Calculated properties

At the DFT-r2SCAN level, Bi2 F1 In1 O4 in No. 12 ((001) biaxial strain, ε = +1.6%) shows a median energy of the optical transitions of 6.703 eV, an energy relative to the unstrained cell of 3.528 meV/atom and a mean in-plane stress, positive in tension of 2.775 GPa.